Calculated properties

Task: estimate the rev-vdW-DF2 result for Sb2Sn2Sr [R-3m, rhombohedral].
Answer: unit cell volume (hexagonal axes, Z = 3) 489.1 Å³

Task: estimate the HSEsol result for Cu2Li3 [Fmmm, orthorhombic].
Answer: unit cell volume (Z = 4) 296.1 Å³

Task: estimate the GGA-PBEsol result for Cu4Mg5Zn [P4/mmm, tetragonal].
Answer: unit cell volume 154.8 Å³ and number of formula units Z 1

Task: estimate the PBE+U result for Cu3F12FeRb4 [Amm2, orthorhombic].
Answer: unit cell volume 606.4 Å³ and number of formula units Z 2